Compound, Space group, Theory, Result
TaNiGa, Pnma, r2SCAN, volume of the unit cell (12 atoms) 168.5 Å³
Sn4PbSeTe4, "I4mm, #107", PET-OMat-S (machine-learned potential), cell volume (Z = 2) 655.3 Å³
MgIr, Pm-3m, r2SCAN, cell volume (Z = 1) 29.50 Å³
zinc-blende CdS, "F-43m, #216", PBE, cell volume 207.1 Å³; number of atoms in the cell 8